Simulation summary

When C$_{4}$H$_{5}$BrN$_{2}$S (Pca2$_{1}$) is calculated with r2SCAN+rVV10, the energy above the convex hull is 215 meV atom⁻¹, the cohesion energy is 4.47 eV per atom and the crystal density is 1.94 g/cm^3.

When HgSr$_{2}$O$_{2}$Br$_{2}$ (C2/m) is calculated with r2SCAN + spin-orbit coupling, the r2SCAN E$_{g}$ w/ SOC is 3.76 eV.

When the (210) surface plane of cubic perovskite MoBaO$_{3}$ is calculated with DFT-r2SCAN, the workfunction is 2.37 eV.

We ran DFT-r2SCAN on SnY$_{4}$PS$_{2}$ (P2/m) and found that its mean interband ε″ (800–2500 nm) is 7.7.

We ran r2SCAN with HSE06 band edges on the H interstitial in barium metaniobate (Pbam) (growth conditions giving the lowest defect formation energy) and found that its formation energy with the Fermi level at midgap is -0.04 eV.

We ran DFT-r2SCAN on the yttrium scandium selenide Y$_{4}$ScSe$_{5}$ (I4/m) and found that its stiffness matrix element C$_{16}$ is 33.1 GPa.

We ran DFT-HSE06 on Bi on the Ta site in a-O$_{0.7143}$Ta$_{0.2857}$ (mean across sites) (remark: this method missed its lab check; a learned potential made the glass; only 1 of 6 sites gave a value) and found that its vertical trap level above the valence band edge for q = 0 → -1 is 3.97 eV and its energy separation from the vertical 0 → -1 level up to the conduction band edge is 0.88 eV.

We ran DFT-HSE06 on CaGeO3 perovskite (Pnma) and found that its net magnetic moment μ is 0.00 μB/atom.